{"compound": "CdHf₂TeO₈", "space_group": "Cmmm", "method": "DFT-r2SCAN", "EFG tensor eigenvalue Vzz for Cd [×10²¹ V/m²]": 13.3, "EFG asymmetry (Cd)": 0.72, "EFG tensor eigenvalue Vzz for Hf [×10²¹ V/m²]": 16.9, "EFG asymmetry (Hf)": 0.44, "Hf NQCC (absolute value) [MHz]": 1379, "highest Hf NQR frequency [MHz]": 290}
{"compound": "Al₃PO₇", "space_group": "R3m", "method": "DFT-r2SCAN", "cell volume per atom [A^3/atom]": 10}
{"compound": "ordered CdSn₀.₅Ge₀.₅P₂", "space_group": "I4̄", "method": "DFT-r2SCAN", "B0 [GPa]": 69}
{"compound": "La₂Pt₃ZnAl₄", "space_group": "P4̄m2", "method": "DFT-r2SCAN", "remark": "metallic, and in good metals electrons carry most of the heat", "bulk/shear modulus ratio": 4.55, "longitudinal sound velocity [km/s]": 4.10, "transverse speed of sound [km/s]": 1.69, "mean sound speed [km/s]": 1.91, "θD [K]": 211, "minimum lattice thermal conductivity κ_min [W/m-K]": 0.57}
{"compound": "ordered Mg₀.₅Zn₀.₅S", "space_group": "Cm", "method": "DFT-r2SCAN", "elastic tensor component C44 [GPa]": 23.6, "elastic tensor component C55 [GPa]": 28.2, "elastic tensor component C66 [GPa]": 23.4, "elastic tensor component C15 [GPa]": 6.3, "elastic tensor component C25 [GPa]": -3.6, "elastic tensor component C35 [GPa]": -2.1}
{"compound": "Ag₂Se", "space_group": "Pnma", "system": "electrons in the conduction band", "method": "r2SCAN + SOC", "remark": "The undoped crystal's own electrons and holes change the coefficient by 10 μV/K or more up to 10¹⁹ per cm³ at 300 K, up to 10²⁰ at 600 K and up to 10²⁰ at 900 K, and the second set's often at heavier doping and lower temperature too. Those values, of which some even have their sign reversed, hang on the gap, and on giving electrons and holes the same relaxation time. r2SCAN usually makes a gap too narrow. HSE06 gives these bands a gap of 0.28 eV", "thermoelectric power (TEP) at 600 K with doping of 1e+18 per cubic centimetre [uV/K]": 18, "thermoelectric power (TEP) at 600 K with doping of 1e+19 per cubic centimetre [uV/K]": -5, "thermoelectric power (TEP) at 600 K with doping of 1e+20 per cubic centimetre [uV/K]": -87}
{"compound": "Ca₂MnGeO₆", "space_group": "P2₁/c", "method": "r2SCAN+U", "vibrational free energy F_vib at T = 50 K [meV per atom]": 68, "vibrational free energy F_vib at T = 100 K [meV per atom]": 67, "vibrational free energy F_vib at T = 200 K [meV per atom]": 60, "vibrational free energy F_vib at T = 298 K [meV per atom]": 46, "vibrational free energy F_vib at T = 600 K [meV per atom]": -32, "vibrational free energy F_vib at T = 1000 K [meV per atom]": -193}
{"compound": "ordered Cd₀.₅Zn₀.₅GeP₂", "space_group": "I4̄", "system": "hole carriers", "method": "r2SCAN + SOC", "max. power factor/τ (T = 300 K) [×10¹⁰ W/(m K² s)]": 15, "max. power factor/τ (T = 600 K) [×10¹⁰ W/(m K² s)]": 45, "max. power factor/τ (T = 900 K) [×10¹⁰ W/(m K² s)]": 77}
{"compound": "Y₃CBi", "space_group": "Cmmm", "method": "DFT-r2SCAN", "EFG tensor eigenvalue Vzz for C [×10²¹ V/m²]": -0.46, "EFG asymmetry (C)": 0.06, "EFG tensor eigenvalue Vzz for Bi [×10²¹ V/m²]": 6.11, "EFG asymmetry (Bi)": 0.60, "Bi NQCC (absolute value) [MHz]": 62.3, "highest Bi NQR frequency [MHz]": 10.1}
{"compound": "Bi₂ScCrO₆", "space_group": "P2₁/c", "method": "r2SCAN+U", "electron effective mass along the b axis [m₀]": 0.51, "electron effective mass along a direction 15° from the reciprocal axis c* [m₀]": 0.54, "electron effective mass me* at 15° from a [m₀]": 1.0}
{"compound": "Mg3Ni3PdO8", "space_group": "R-3m", "method": "r2SCAN+U", "remark": "without LO-TO splitting", "highest-frequency Γ mode without LO–TO splitting [cm^-1]": 589}
{"compound": "Mo2SiGe3", "space_group": "Amm2", "method": "DFT-r2SCAN", "unit-cell edge length a [Å]": 4.653, "unit cell dimension b [Å]": 4.655, "lattice constant c [Å]": 8.098, "crystallographic density Dx [g cm⁻³]": 8.292, "mean distance to the closest neighbouring atom [Å]": 2.636}
{"compound": "TlSrNpBr6", "space_group": "P-31c", "method": "r2SCAN+U", "enthalpy of formation [eV atom⁻¹]": -1.9}
{"compound": "Y3RuGa", "space_group": "Fmmm", "method": "DFT-r2SCAN", "unscreened Drude ħω_p [eV]": 2.92, "lowest principal unscreened plasma frequency [eV]": 2.80, "lowest plasmon energy [eV]": 12.86, "solar absorptance αs (opaque) [%]": 44, "T_vis of a 10 nm film [%]": 24, "width of the hyperbolic frequency range [eV]": 0.00}
{"compound": "(C10H10N2I)(PF6)", "space_group": "C2/m", "method": "r2SCAN+rVV10", "electron effective mass m* [m₀]": 3.50}
{"compound": "Ca₂Rh₃Si", "space_group": "P6₃/mmc", "method": "DFT-r2SCAN", "Ca 3d partial density of states at the Fermi level per eV per Ca atom": 0.34, "Rh 4d partial density of states at the Fermi level per eV per Rh atom": 0.69, "Si 3p partial density of states at the Fermi level per eV per Si atom": 0.59}